Simulation summary

## Li4PtO4 in I4/m
MACE-MPA-0 (machine-learned potential) results
cell volume V (Z = 2): 195.8 Å³
volume per atom: 10.88 Å³

## Ag4Hg2SiGeS6Te2 in Pm
r²SCAN results
cell volume V (16 atoms): 393.9 Å³

## coloradoite (mercuric telluride)
vdW-DF3-opt2 results
cell volume V (8 atoms): 287.5 Å³

## spinel tricobalt tetraoxide
GGA-PBEsol results
remark: doubtful
cell volume V (Z = 8): 497.5 Å³
volume per atom: 8.883 Å³

## 2H-copper(I) gallium oxide
MACE-MPA-0 (machine-learned potential) results
cell volume V: 91.81 Å³
number of atoms in the cell: 8
volume per atom: 11.48 Å³

## HfPdNiAl in F-43m
GGA-PBEsol results
cell volume V (16 atoms): 238.1 Å³
volume per atom: 14.88 Å³

## AgGaP2S6 in C2
rVV10 results
cell volume V: 425.3 Å³
number of atoms in the cell: 20

## Zn4Si3GeN8 in P1
MACE-MPA-0 (machine-learned potential) results
cell volume V: 174.9 Å³
number of formula units Z: 1

## Sr2RhCu2 in Immm
r²SCAN results
cell volume V (Z = 2): 220.6 Å³

## Ag3SbSe3 in R3c
AM05 results
cell volume V (hexagonal axes, 42 atoms): 963.6 Å³
volume per atom: 22.94 Å³

## UPtAu4 in F-43m
GGA-PBE results
cell volume V (24 atoms): 462.2 Å³
volume per atom: 19.26 Å³

## GeSeTe in C2/m
r2SCAN+D3(BJ)+SOC results
cell volume V (12 atoms): 351.2 Å³
volume per atom: 29.27 Å³

## Ga2PN in P-4m2
PET-OMat-S (machine-learned potential) results
cell volume V: 63.87 Å³
number of atoms in the cell: 4

## YScC in P2/m
AM05 results
cell volume V: 119.2 Å³
number of formula units Z: 2

## Rb2CrSe2 in Ibam
r²SCAN results
cell volume V: 664.2 Å³
number of formula units Z: 4
volume per atom: 33.21 Å³

## CdNaO2 in P4/mmm
GGA-PBEsol results
cell volume V (4 atoms): 48.44 Å³